Computed values

Q: What does PBE give for monoclinic Pt5P2 in C2/c?
A: The conventional cell volume is 458.1 Å³ and the number of atoms in the cell is 28.

Q: What does rev-vdW-DF2 give for cubic NbSeI in F-43m?
A: The conventional cell volume (Z = 16) is 1260 Å³.

Q: What does r²SCAN give for rhombohedral CsRb2Ag3Bi2 in R-3m?
A: The conventional cell volume (hexagonal axes, Z = 3) is 866.9 Å³.

Q: What does r2SCAN+rVV10 give for CFN in P4/nmm?
A: The conventional cell volume is 98.83 Å³, the number of formula units Z is 2 and the volume per atom is 16.47 Å³.

Task: estimate the PBEsol result for aragonite-type SrCO3.
Answer: conventional cell volume (20 atoms) 255.5 Å³

Q: What does HSE06 give for trigonal Ba3AsPO2Se6 in P3m1?
A: The conventional cell volume (Z = 1) is 373.8 Å³ and the volume per atom is 28.75 Å³.

Task: estimate the LDA result for Hf2PtNiSi2 in R3m.
Answer: conventional cell volume (hexagonal axes, Z = 3) 299.8 Å³

Task: estimate the r²SCAN result for gamma-In2S3 in P-3m1.
Answer: conventional cell volume (Z = 1) 118.0 Å³

Task: estimate the r2SCAN+SOC result for tetragonal SrPdZnAsSb in P4/nmm.
Answer: conventional cell volume 223.0 Å³, number of atoms in the cell 10 and volume per atom 22.30 Å³

Q: What does PBEsol give for orthorhombic BaSnZr2O6 in Pmm2?
A: The conventional cell volume (10 atoms) is 145.7 Å³ and the volume per atom is 14.57 Å³.

Task: estimate the r2SCAN+rVV10 result for cubic Cu4TiTe4 in P-43m.
Answer: conventional cell volume (Z = 1) 210.7 Å³

Q: What does PBE give for In2Al2PSbAs2 in C2?
A: The conventional cell volume (16 atoms) is 432.8 Å³.

Task: estimate the WC result for trigonal CuTiS2 in P-3m1.
Answer: conventional cell volume 59.20 Å³, number of atoms in the cell 4 and volume per atom 14.80 Å³

Q: What does r²SCAN give for rhombohedral Ag4Ta3SbO12 in R-3?
A: The conventional cell volume (hexagonal axes, 60 atoms) is 724.2 Å³.

Task: estimate the PBE result for orthorhombic Pd3Fe in Pmmn.
Answer: conventional cell volume (Z = 2) 118.0 Å³

Q: What does PBEsol give for GeHf2C2Sn in Imm2?
A: The conventional cell volume is 225.0 Å³, the number of formula units Z is 2 and the volume per atom is 18.75 Å³.

Task: estimate the PBEsol result for monoclinic Ca6SSe3Te2 in C2/m.
Answer: conventional cell volume (Z = 2) 641.3 Å³

Task: estimate the r²SCAN result for Zr6AuPb in Pm-3.
Answer: conventional cell volume (Z = 1) 174.5 Å³

Q: What does PBEsol give for KBiHf2O6 in Fm-3m?
A: The conventional cell volume (Z = 4) is 544.8 Å³.

Task: estimate the r²SCAN result for tetragonal Zr3Fe8Sn in P-4m2.
Answer: conventional cell volume 177.2 Å³ and number of atoms in the cell 12

Task: estimate the SevenNet-0 (machine-learned potential) result for tetragonal K2ScH5 in P4/mmm.
Answer: conventional cell volume (Z = 1) 152.4 Å³

Q: What does r²SCAN give for monoclinic Cs2NaLi3F6 in C2?
A: The conventional cell volume is 347.0 Å³ and the number of atoms in the cell is 24.

Q: What does r2SCAN+rVV10 give for monoclinic C8H12N6NiO2S2 in P21/c?
A: The conventional cell volume is 698.1 Å³, the number of formula units Z is 2 and the volume per atom is 11.26 Å³.

Task: estimate the r²SCAN result for trigonal Y2RhZn6 in P-3m1.
Answer: conventional cell volume 156.4 Å³, number of atoms in the cell 9 and volume per atom 17.38 Å³

Task: estimate the PBEsol result for monoclinic Nb5V in C2/m.
Answer: conventional cell volume (Z = 2) 201.7 Å³

Q: What does r²SCAN give for orthorhombic Ga5P3Se3 in Pmm2?
A: The conventional cell volume is 246.3 Å³, the number of atoms in the cell is 11 and the volume per atom is 22.39 Å³.

Q: What does r2SCAN+rVV10 give for hexagonal BS in P63mc?
A: The conventional cell volume (4 atoms) is 46.93 Å³ and the volume per atom is 11.73 Å³.

Task: estimate the PBEsol result for orthorhombic Sc4CS3 in Cmmm.
Answer: conventional cell volume 256.2 Å³, number of formula units Z 2 and volume per atom 16.01 Å³

Q: What does PBEsol give for rhombohedral SrPb2V2O8 in R-3m?
A: The conventional cell volume (hexagonal axes) is 551.4 Å³, the number of atoms in the cell is 39 and the volume per atom is 14.14 Å³.

Task: estimate the r2SCAN+rVV10 result for trigonal AgScSe2 in P-3m1.
Answer: conventional cell volume 85.72 Å³ and number of atoms in the cell 4

Task: estimate the r²SCAN result for orthorhombic Cs2LiVS4 in Fddd.
Answer: conventional cell volume (64 atoms) 1970 Å³

Q: What does r²SCAN give for orthorhombic La2ZrO5 in Pnma?
A: The conventional cell volume (32 atoms) is 528.3 Å³ and the volume per atom is 16.51 Å³.